{"compound": "Li3Sr2InO4", "space_group": "#160", "method": "DFT (r2SCAN)", "cell volume (hexagonal axes) [Å³]": 437.4, "number of formula units Z": 3}
{"compound": "CsBr3", "space_group": "R-3m", "method": "DFT-PBEsol", "volume of the unit cell (hexagonal axes) [Å³]": 680.1, "number of formula units Z": 3}
{"compound": "AlGa3PAsSb2", "space_group": "#6", "method": "hybrid DFT (HSE06)", "unit cell volume [Å³]": 201.0, "number of atoms in the cell": 8, "volume per atom [Å³]": 25.12}
{"compound": "Ti2Si5C7", "space_group": "R3m", "method": "B3LYP", "conventional cell volume (hexagonal axes) [Å³]": 472.9, "number of formula units Z": 3}
{"compound": "Pb4ZrO6", "space_group": "R-3c", "method": "SevenNet-l3i5 (machine-learned potential)", "unit cell volume (hexagonal axes, 66 atoms) [Å³]": 1128}
{"compound": "InGa3AsP3", "space_group": "#38", "method": "AM05", "volume of the unit cell (16 atoms) [Å³]": 359.2, "volume per atom [Å³]": 22.45}
{"compound": "Nb3W2Mo", "space_group": "#38", "method": "DFT-PBEsol", "cell volume (12 atoms) [Å³]": 196.4}
{"compound": "Ag2PtCuAl2", "space_group": "#5", "method": "HSE03+SOC", "remark": "doubtful: the cells may differ in a second way, such as a distortion that only some of them made, so their differences needn't come from the stated change", "unit cell volume [Å³]": 187.8, "number of formula units Z": 2}
{"compound": "Si5C3Ge2", "space_group": "I-4m2", "method": "WC", "cell volume V (Z = 2) [Å³]": 282.1}
{"compound": "CdHgSb2As2", "space_group": "#6", "method": "DFT-PBEsol", "unit cell volume (6 atoms) [Å³]": 148.1, "volume per atom [Å³]": 24.68}
{"compound": "GaPb2BiO6", "space_group": "#225", "method": "DFT-PBE", "volume of the conventional unit cell (40 atoms) [Å³]": 555.4}
{"compound": "LaInSe3", "space_group": "#62", "method": "PET-OMat-S+D3(BJ) (machine-learned potential)", "volume of the conventional unit cell [Å³]": 521.3, "number of formula units Z": 4, "volume per atom [Å³]": 26.06}
{"compound": "MgCd4Se2Te3", "space_group": "#160", "method": "DFT (r2SCAN)", "volume of the unit cell (hexagonal axes) [Å³]": 969.0, "number of formula units Z": 3}
{"compound": "PdPt7", "space_group": "#225", "method": "DFT (r2SCAN)", "cell volume (Z = 4) [Å³]": 487.7}
{"compound": "Mn3As", "space_group": "#63", "method": "r2SCAN+rVV10", "cell volume [Å³]": 231.8, "number of formula units Z": 4}
{"compound": "ZrTiGe", "space_group": "#139", "method": "hybrid DFT (HSE06)", "volume of the unit cell [Å³]": 215.4, "number of formula units Z": 4}
{"compound": "TaMoSe4", "space_group": "#10", "method": "rev-vdW-DF2", "unit cell volume (6 atoms) [Å³]": 126.3}
{"compound": "La2MnTiS6", "space_group": "#225", "method": "DFT-PBE", "unit cell volume (Z = 4) [Å³]": 820.2, "volume per atom [Å³]": 20.51}
{"compound": "AgCr2As2S4", "space_group": "#164", "method": "DFT (r2SCAN)", "unit-cell volume (9 atoms) [Å³]": 167.8, "volume per atom [Å³]": 18.64}
{"compound": "Na2Sr2US6", "space_group": "C2/m", "method": "r2SCAN+rVV10", "unit cell volume (22 atoms) [Å³]": 572.7}
{"compound": "BaSrFeBiSe6", "space_group": "#216", "method": "DFT-PBE", "cell volume V [Å³]": 1146, "number of formula units Z": 4}
{"compound": "LaZn2PN4", "space_group": "#121", "method": "r2SCAN+rVV10", "conventional cell volume (Z = 2) [Å³]": 189.1}
{"compound": "NbMo2Se4Te2", "space_group": "#187", "method": "DFT (LDA)", "volume of the unit cell (Z = 1) [Å³]": 199.7, "volume per atom [Å³]": 22.19}
{"compound": "barium thioaluminate", "space_group": "#40", "method": "MACE-MPA-0 (machine-learned potential)", "unit-cell volume (28 atoms) [Å³]": 748.8, "volume per atom [Å³]": 26.74}
{"compound": "Li9Mg2CdO3", "space_group": "#164", "method": "DFT-PBEsol", "unit cell volume [Å³]": 200.1, "number of atoms in the cell": 15}
{"compound": "LiBiS", "space_group": "#11", "method": "DFT (r2SCAN)", "unit cell volume [Å³]": 149.3, "number of atoms in the cell": 6}
{"compound": "YMgScZrO6", "space_group": "#146", "method": "DFT (r2SCAN)", "volume of the unit cell (hexagonal axes, 30 atoms) [Å³]": 368.7}
{"compound": "Cu2MgSiSe4", "space_group": "#121", "method": "DFT (r2SCAN)", "unit cell volume [Å³]": 350.7, "number of atoms in the cell": 16, "volume per atom [Å³]": 21.92}
{"compound": "fluorite-type PtSn2", "space_group": "Fm-3m", "method": "DFT-PBEsol", "unit cell volume (12 atoms) [Å³]": 268.6}
{"compound": "GeMo2O8", "space_group": "#13", "method": "DFT (r2SCAN)", "conventional cell volume (Z = 2) [Å³]": 245.3}
{"compound": "Ga2BP3", "space_group": "#44", "method": "DFT-PBEsol", "cell volume (12 atoms) [Å³]": 202.2, "volume per atom [Å³]": 16.85}
{"compound": "Mg2HfB3", "space_group": "#164", "method": "DFT (r2SCAN)", "unit cell volume [Å³]": 154.4, "number of formula units Z": 2}